Simulation summary

When ThTaN3 (space group Pm-3m) is calculated with r2SCAN+rVV10, the total magnetic moment is 0.00 μB/formula unit.
We ran r2SCAN+U+rVV10 on MoO3·2H2O (space group P1) and found that its total magnetic moment is 0.00 μB/formula unit.
When Bi₂C₃Ga₂Ti₆ (space group P3̄m1) is calculated with r2SCAN+rVV10, the total magnetic moment is 0.00 μB/formula unit.
When InNi₆Zr (space group P4/mmm) is calculated with r2SCAN, the total magnetic moment is 0.45 μB/formula unit.
When Cu₆Sn (space group P6₃/m) is calculated with r2SCAN, the total magnetic moment is 0.00 μB/formula unit.
When CrRh5Pd2 (space group I4/mmm) is calculated with r2SCAN, the total magnetic moment is 0.49 μB/formula unit.
When B₂Ni₄O₂₅S₆ (space group P3̄) is calculated with r2SCAN+U (remark: the magnetic order is undecided), the total magnetic moment is 8.00 μB/formula unit.
When C₁₂H₁₄MnN₄O₁₄ (space group P1̄) is calculated with r2SCAN+rVV10+SOC, the total magnetic moment is 5.00 μB/formula unit.
When KHf4Nb2N9 (space group C2) is calculated with r2SCAN, the total magnetic moment is 0.00 μB/formula unit.
When CrIr₂Pt (space group P3₁21) is calculated with r2SCAN, the total magnetic moment is 1.87 μB/formula unit.
When CCo₆Mg₂ (space group Fm3̄m) is calculated with r2SCAN, the total magnetic moment is 7.14 μB/formula unit.
When ZnGa7 (space group Pm) is calculated with r2SCAN, the total magnetic moment is 0.00 μB/formula unit.